Formula & Symmetry & Method & Result \\
\hline
PdPt₄Sb₂ & P4/mmm & DFT-r2SCAN & electrons per atom (filled shells, Sb 5p) 3.2; band centre from the Fermi level (filled shells, Sb 5p) -5.14 eV \\
Ti₁₀VSb₅ & I422 & DFT-r2SCAN & electrons per atom (filled shells, Ti 3d) 3.0; band centre from the Fermi level (filled shells, Ti 3d) -1.41 eV; electrons per atom (filled shells, V 3d) 4.0; band centre from the Fermi level (filled shells, V 3d) -1.46 eV; electrons per atom (filled shells, Sb 5s) 1.5; band centre from the Fermi level (filled shells, Sb 5s) -10.46 eV \\
Sc₃TaRh₄ & P4/mmm & DFT-r2SCAN & electrons per atom (filled shells, Sc 3d) 1.8; band centre from the Fermi level (filled shells, Sc 3d) -2.72 eV; electrons per atom (filled shells, Ta 5d) 3.8; band centre from the Fermi level (filled shells, Ta 5d) -3.43 eV; electrons per atom (filled shells, Rh 4d) 8.4; band centre from the Fermi level (filled shells, Rh 4d) -3.14 eV \\
Y₆SnTe₃S₂ & C2/m & r2SCAN+rVV10 & electrons per atom (filled shells, Y 4d) 2.1; band centre from the Fermi level (filled shells, Y 4d) -3.29 eV; electrons per atom (filled shells, Sn 5s) 1.3; band centre from the Fermi level (filled shells, Sn 5s) -7.85 eV; electrons per atom (filled shells, Sn 5p) 3.2; band centre from the Fermi level (filled shells, Sn 5p) -2.09 eV \\
ordered RbCaAs₀.₅P₀.₅ & P4mm & r2SCAN+rVV10 & electrons per atom (filled shells, Rb 4p) 6.0; band centre from the valence band top (filled shells, Rb 4p) -11.60 eV; electrons per atom (filled shells, As 4s) 1.8; band centre from the valence band top (filled shells, As 4s) -8.62 eV; electrons per atom (filled shells, As 4p) 4.9; band centre from the valence band top (filled shells, As 4p) -0.48 eV \\
RbBS₂O₈ & P4/ncc & DFT-r2SCAN & electrons per atom (filled shells, Rb 4p) 6.0; band centre from the valence band top (filled shells, Rb 4p) -7.41 eV; electrons per atom (filled shells, B 2p) 1.1; band centre from the valence band top (filled shells, B 2p) -7.51 eV; electrons per atom (filled shells, S 3p) 1.3; band centre from the valence band top (filled shells, S 3p) -6.29 eV \\
SrCuInTe₃ & P2₁/m & r2SCAN+rVV10 & electrons per atom (filled shells, Cu 3d) 9.8; band centre from the valence band top (filled shells, Cu 3d) -2.47 eV; electrons per atom (filled shells, In 5s) 1.1; band centre from the valence band top (filled shells, In 5s) -6.33 eV; electrons per atom (filled shells, In 5p) 1.7; electrons per atom (filled shells, Te 5s) 1.8 \\
CuSbTe & P2₁3 & DFT-r2SCAN & electrons per atom (filled shells, Cu 3d) 9.7; band centre from the Fermi level (filled shells, Cu 3d) -3.60 eV; electrons per atom (filled shells, Sb 5s) 1.9; band centre from the Fermi level (filled shells, Sb 5s) -9.34 eV; electrons per atom (filled shells, Sb 5p) 3.2; band centre from the Fermi level (filled shells, Sb 5p) -3.45 eV \\
CoIr5Al6 & Cmmm & DFT-r2SCAN & electrons per atom (filled shells, Co 3d) 8.0; band centre from the Fermi level (filled shells, Co 3d) -2.14 eV; electrons per atom (filled shells, Ir 5d) 8.2; band centre from the Fermi level (filled shells, Ir 5d) -3.84 eV; electrons per atom (filled shells, Al 3p) 2.2; band centre from the Fermi level (filled shells, Al 3p) -5.21 eV \\